MACE-MPA-0 (machine-learned potential) predicts that tetragonal V₂CrMo₃Mn₆ (I4mm, tetragonal) has a cell volume of 303.5 Å³ and a number of formula units Z of 2. r²SCAN predicts that orthorhombic Ru₂IrO₆ (Pnnm, orthorhombic) has a unit cell volume (Z = 2) of 189.2 Å³. MACE-MPA-0 (machine-learned potential) predicts that cubic Co₃RuSi₈ (Pm-3m, cubic) has a unit-cell volume of 161.4 Å³ and a number of atoms in the cell of 12. r2SCAN+U predicts that CuTaO3 (R-3c) has a cell volume (hexagonal axes) of 331.8 Å³ and a number of atoms in the cell of 30. r2SCAN+rVV10 gives orthorhombic RbSb (P2₁2₁2₁, orthorhombic) a cell volume (Z = 8) of 669.6 Å³ and a volume per atom of 41.85 Å³. r²SCAN gives orthorhombic La₂O₃ (Pnma, orthorhombic) a volume of the conventional unit cell (Z = 4) of 316.8 Å³. PBEsol gives monoclinic GaAl₅As₆ (Pm, monoclinic) a conventional cell volume of 274.7 Å³ and a number of formula units Z of 1. PET-OMat-S (machine-learned potential) gives trigonal BiFe₂F₉ (P321, trigonal) (remark: not the ground state; doubtful: it relaxed to a cell whose proportions differ from the given one's by over 8%) a unit cell volume (12 atoms) of 195.4 Å³. r²SCAN gives orthorhombic VMnAs (Amm2, orthorhombic) a cell volume (Z = 6) of 253.1 Å³. MS1 gives monoclinic Rb₂LaInTe₄ (P2/m, monoclinic) a volume of the conventional unit cell of 317.3 Å³, a number of atoms in the cell of 8 and a volume per atom of 39.67 Å³. rVV10 predicts that monoclinic SnWS₂Se₂ (Cm, monoclinic) has a unit cell volume of 285.2 Å³, a number of formula units Z of 2 and a volume per atom of 23.77 Å³. PBEsol predicts that tetragonal Cs₂HfCl₄Br₂ (I4/mmm, tetragonal) has a volume of the unit cell (18 atoms) of 581.2 Å³.